DFT results

Q: What does r2SCAN+rVV10 give for orthorhombic ScGeTe4 (Cmc21, #36)?
A: The intraband plasma frequency is 2.34 eV, the RMS Fermi velocity is 4.72 ×10⁵ m/s, the product of electrical resistivity ρ and carrier mean free path λ is 44.0 ×10⁻¹⁶ Ω m², the smallest intraband plasma frequency is 0.89 eV, the Drude plasma energy (maximum over directions) is 3.57 eV and the ρλ along the most favorable axis is 20.1 ×10⁻¹⁶ Ω m².

Q: What does r2SCAN+rVV10 with HSE06 band edges give for an Al(100)/BaO2H2(001) Schottky contact (remark: this method failed a lab check: a barrier's change between two metals on one substrate)?
A: The Φ_Bn is 3.04 eV and the Φ_Bp is 3.44 eV.

Task: estimate the r2SCAN result for tetragonal Ga2ZnY2 (P4/mbm, #127).
Answer: spectral width of the hyperbolic regime 0.00 eV and average imaginary part of the interband relative permittivity (800–2500 nm) 33

Q: What does r2SCAN give for orthorhombic NiBaGe3 (Cmcm, #63)?
A: The C11 is 130 GPa, the C12 is 49.8 GPa, the C13 is 31.9 GPa, the C22 is 123 GPa, the C23 is 50.1 GPa and the C33 is 125 GPa.

Q: What does r2SCAN give for hexagonal Cd2Ca (P63/mmc, #194)?
A: The Drude plasma frequency is 4.3 eV, the square root of the mean-square Fermi velocity is 0.66 ×10⁶ m/s, the spin-summed Fermi-level DOS is 0.40 per eV per atom, the total e–ph coupling constant is 0.29, the transport electron-phonon coupling constant is 0.29 and the phonon energy ħω where cumulative λ_tr(ω) reaches λ_tr/2 is 10 meV.

Task: estimate the r2SCAN result for trigonal Cu2MgLaGe2 (P-3m1, #164).
Answer: ħω_p (intraband, unscreened) 4.44 eV, minimum Drude plasma frequency over polarization directions 4.35 eV, lowest plasmon excitation energy 14.38 eV, solar absorptivity of the opaque material 49 %, T_vis of a 10 nm film 30 % and spectral width of the hyperbolic regime 0.00 eV

Task: estimate the r2SCAN+rVV10 shifted to the HSE06 gap result for monoclinic TiCs2Br4F2 (C2/m, #12).
Answer: RI at 589 nm (51° from the c axis) 1.76, n (λ = 589 nm, E at 38° to a) 2.05 and refractive index along the b axis at 589 nm 2.08

Task: estimate the r2SCAN result for tetragonal AlInCa2 (P4/mmm, #123).
Answer: Ca-3d N(E_F) per eV per Ca atom 0.34, In-5s N(E_F) per eV per In atom 0.041, In-5p N(E_F) per eV per In atom 0.43 and Al-3p N(E_F) per eV per Al atom 0.58

Q: What does PET-OMAD-S+D3(BJ) (machine-learned potential) give for Janus SnSSe (+3% axial strain in the [11-20] direction) (remark: doubtful: it relaxed to a cell whose proportions differ from the given one's by over 8%)?
A: The energy relative to the unstrained structure is 5.380 meV per atom and the uniaxial normal stress (compression negative) is 2.526 GPa.

Q: What does r2SCAN give for triclinic Ag3SbF12 (P-1, #2)?
A: The ratio of bulk modulus to shear modulus is 2.06, the speed of longitudinal sound waves is 2.76 km s⁻¹, the S-wave velocity V_S is 1.50 km s⁻¹, the Debye-averaged speed of sound is 1.67 km s⁻¹, the Θ_D is 203 K and the minimum lattice thermal conductivity is 0.53 W m⁻¹ K⁻¹.

Q: What does r2SCAN give for La5Pt2Bi (I4/mcm)?
A: The saturation magnetisation μ_0M_s is 0.030 T and the Fermi-level spin polarization is 3 %.

Q: What does r2SCAN+rVV10 and r2SCAN give for SrAu2S2 (I41/amd)?
A: The electron Fröhlich coupling constant is 1.58, the conduction-band polaron binding energy is 26 meV, the polaron mass for electrons is 0.61 mₑ, the Fröhlich coupling constant α for holes is 1.66, the binding energy of the hole polaron is 29 meV and the polaron effective mass m_p* (holes) is 0.81 mₑ.

Task: estimate the r2SCAN result for hexagonal Al3Ga2Ca3 (P63/mmc, #194).
Answer: C11 106 GPa, C12 24.4 GPa, C13 27.4 GPa, C33 103 GPa and C44 27.8 GPa

Q: What does r2SCAN give for Sr4RhO6 (R-3c)?
A: The E_form is -2.51 eV per atom.

Q: What does HSE06 give for trigonal V2PaCsO8 (P-3m1, #164)?
A: The calculated minimum direct energy gap is 4.80 eV, the calculated band gap including spin-orbit coupling is 4.69 eV and the calculated smallest direct gap including spin–orbit coupling (SOC) is 4.72 eV.

Q: What does r2SCAN+rVV10 give for tetragonal Al5AgCu4 (P4/mmm, #123)?
A: The DOS within ~0.2 eV of E_F is 0.300 states/eV per atom.